Computed values

Formula; Symmetry; Method; Result
HfTiTa2Si8; Pm; PET-OMAD-S (machine-learned potential); "volume of the unit cell 176.6 Å³; number of formula units Z 1; volume per atom 14.72 Å³"
Sr2Pt2Ga; C2/c; DFT-r2SCAN; volume of the unit cell (Z = 4) 469.6 Å³
Mg2STe; Pmc21; DFT-PBEsol; volume of the unit cell (8 atoms) 219.4 Å³
Ba2Ca2BiTe2Br; I4/mmm; PET-OMat-S (machine-learned potential); "volume of the unit cell 631.3 Å³; number of formula units Z 2"